[r2SCAN] Ge1 Ni2 Si1 Ta2 in Pmc2₁: bulk modulus B = 227 GPa
[r²SCAN+rVV10] C₂H₃Cl₃ in P2₁/c: electron mass 15° off the [101] direction = 0.46 m_e, electron effective mass along the b axis = 5.8 m_e, electron mass 27° off the [101̄] direction = 17 m_e
[r²SCAN+rVV10] Ba4 Pd1 Rh1 in C2/c: bulk modulus B = 12 GPa
[r²SCAN+rVV10] Cs1 Ni1 Se3 Th1 in P1̄: hole effective mass mh* at 2° from [100] = 3.7 m_e, effective mass of holes at 17° to the ab-plane normal = 12 m_e
[HSE06] HfSn3O8 in Cmmm: calculated minimum vertical gap between the valence and conduction bands = 3.71 eV, calculated band gap with SOC = 3.72 eV
[r²SCAN+rVV10] C₃H₃F₃LiNO₃S in P2₁/c: energy above the convex hull = 292 meV per atom, E_coh per atom = 4.46 eV/atom, calculated density = 1.87 g cm⁻³
[r²SCAN+rVV10] body-centered cubic Na (100)/hexagonal CaAgAs (101̄0) junction: shortest nearest-neighbor distance across the interface = 2.87 Å, interfacial dipole = -1.20 eV
[r2SCAN] Co1 Ni2 Pt1 Si4 in I4mm, (001)-plane biaxial strain: +2.4%: average DOS within approximately ±0.2 eV of the Fermi level = 0.309 states/eV per atom, ΔE vs. the undeformed cell = 12.47 meV per atom, mean in-plane stress σ∥ (positive = tensile) = 6.466 GPa